Calculated properties

formula  symmetry  method  remark  result
rubidium zinc oxide Rb<sub>2</sub>ZnO<sub>2</sub>  Ibam  r2SCAN  -  unit-cell volume 376.5 Å³; number of atoms in the cell 20; volume per atom 18.82 Å³
intermetallic CaLa  Pm-3m  r2SCAN  -  unit-cell volume 80.36 Å³; number of formula units Z 1
NbO<sub>6</sub>SbTi  Pna2<sub>1</sub>  r2SCAN  -  unit-cell volume 464.4 Å³; number of formula units Z 4
strontium platinum arsenide Sr<sub>2</sub>Pt<sub>4</sub>As<sub>3</sub>  I-4m2  r2SCAN  -  unit-cell volume 372.2 Å³; number of atoms in the cell 18
Ge<sub>3</sub>Te<sub>4</sub>  P1  r2SCAN  -  unit-cell volume (7 atoms) 206.0 Å³
intermetallic WCrPd<sub>4</sub>  P4/mmm  PET-OMat-S (machine-learned potential)  not the ground state  unit-cell volume (Z = 1) 88.78 Å³; volume per atom 14.80 Å³
intermetallic LaAuSn  F-43m  MS2  -  unit-cell volume (12 atoms) 328.9 Å³
hexagonal close-packed elemental tantalum  -  PET-OMAD-S (machine-learned potential)  -  unit-cell volume 36.29 Å³; number of atoms in the cell 2
BSiSnTi<sub>6</sub>  P-6  revPBE  -  unit-cell volume (Z = 1) 144.8 Å³
Ni2B  I4/mcm  r2SCAN  -  unit-cell volume 102.4 Å³; number of atoms in the cell 12; volume per atom 8.530 Å³
rock-salt aluminium arsenide  Fm-3m  r2SCAN  -  unit-cell volume (Z = 4) 145.4 Å³
CaMg5  P6/mmm  r2SCAN  -  unit-cell volume (Z = 1) 159.4 Å³
Rb4Ir4Pt4Ge3SiAs4  P4mm  r2SCAN  -  unit-cell volume 464.6 Å³; number of formula units Z 1; volume per atom 23.23 Å³
titanium palladium nickel silicide Ti<sub>3</sub>Pd<sub>4</sub>NiSi<sub>8</sub>  Pm  PBE  -  unit-cell volume 234.5 Å³; number of atoms in the cell 16
intermetallic La<sub>3</sub>Au<sub>2</sub>Zn  Cmmm  r2SCAN  -  unit-cell volume (12 atoms) 321.4 Å³
CdSnSCl2  Cmcm  LDA  -  unit-cell volume 464.8 Å³; number of atoms in the cell 20
Sr2Ta2O7  Cmc21  r²SCAN+rVV10  -  unit-cell volume 607.6 Å³; number of atoms in the cell 44
CsGeCl<sub>3</sub> (caesium germanium chloride)  Pm  HSEsol  -  unit-cell volume (Z = 2) 341.0 Å³; volume per atom 34.10 Å³
rock-salt scandium monosulphide  -  PET-OMat-S (machine-learned potential)  -  unit-cell volume 142.4 Å³; number of formula units Z 4; volume per atom 17.80 Å³
scandium gallium carbide ScGa<sub>3</sub>C  Pm-3m  PBE  -  unit-cell volume (5 atoms) 84.88 Å³
monoclinic ClKO<sub>3</sub>  P2<sub>1</sub>/m  PBEsol  -  unit-cell volume (Z = 2) 172.5 Å³
Mn<sub>2</sub>O<sub>3</sub> (dimanganese trioxide)  R-3  PBEsol  -  unit-cell volume (hexagonal axes, Z = 6) 269.3 Å³
Ni3Sb2As2  P21/c  PBEsol  -  unit-cell volume (14 atoms) 234.2 Å³
potassium vanadium bromide KVBr<sub>6</sub>  F-43m  LDA  -  unit-cell volume 949.4 Å³; number of formula units Z 4; volume per atom 29.67 Å³
Eu3Fe5O12  Ia-3d  HSE06  -  unit-cell volume (160 atoms) 1946 Å³
sodium lithium copper antimonide NaLiCuSb  F-43m  HSE06  -  unit-cell volume (Z = 4) 287.5 Å³
orthorhombic nickel monogermanide  Pnma  PBEsol  -  unit-cell volume (8 atoms) 104.9 Å³
magnesium zinc tungsten arsenide MgZn<sub>2</sub>WAs<sub>4</sub>  I-42m  r2SCAN  -  unit-cell volume (Z = 2) 380.5 Å³
IrRh2Pt  I-4m2  r2SCAN  -  unit-cell volume 113.6 Å³; number of atoms in the cell 8
lithium cadmium chloride Li<sub>2</sub>CdCl<sub>4</sub>  Pbam  r²SCAN+rVV10  -  unit-cell volume (14 atoms) 283.5 Å³; volume per atom 20.25 Å³
L10 IrMn  -  mBEEF  -  unit-cell volume 26.14 Å³; number of formula units Z 1
sulvanite-type copper tantalum sulfide  -  HSEsol  -  unit-cell volume 164.8 Å³; number of formula units Z 1